Within rev-vdW-DF2, InPbS in R-3m is found to have a unit cell volume (hexagonal axes) of 524.4 Å³, a number of atoms in the cell of 18 and a volume per atom of 29.13 Å³. Na3Fe3PtO8 in R-3m was studied in PET-OMat-S (machine-learned potential) (remark: not the ground state), where its volume of the unit cell (hexagonal axes, Z = 3) equals 534.4 Å³ and its volume per atom equals 11.88 Å³. Within rVV10, POF in P21 is found to have a cell volume V (Z = 2) of 95.35 Å³. Within PBEsol, Ti4GaO2S in P-6m2 is found to have a unit cell volume of 96.92 Å³ and a number of atoms in the cell of 8. Within PBEsol, Zr4ZnGa in P4/mcc is found to have a unit cell volume of 234.3 Å³ and a number of atoms in the cell of 12. Y3ScHf4Ag4 in Cm was studied in PET-MAD-S 1.6 (machine-learned potential), where its unit cell volume (Z = 2) equals 543.2 Å³ and its volume per atom equals 22.63 Å³. Within r2SCAN+rVV10, Na4AlNH4 in P4/mmm is found to have a unit cell volume of 143.4 Å³ and a number of formula units Z of 1. Within revPBE, ordered Ti0.4Zr0.6N in Immm is found to have a cell volume V of 227.0 Å³ and a number of atoms in the cell of 20.